Computed values

[r²SCAN] K2CO3 (P63/mmc), (10-10) slab: surface energy = 0.35 J/m²
[r²SCAN] Sc2ZrN3 (Immm), (1 0 3) slab, top layer Sc2ZrN3, then Sc2ZrN3: surface energy = 1.47 J/m²